{"formula": "Sc2W3O12", "sg": "P2/c", "xc": "r²SCAN shifted to the HSE06 gap", "direct absorption onset at α = 1 μm⁻¹ [eV]": 4.89, "theoretical absorption onset energy minus bandgap [eV]": 0.03, "direct absorption onset at α = 10 μm⁻¹ [eV]": 4.96, "direct contribution to the absorption coefficient at 589 nm [per μm]": 0.00, "maximum theoretical PV efficiency for a 0.5-micrometer-thick absorber (direct absorption only) [%]": 0.0}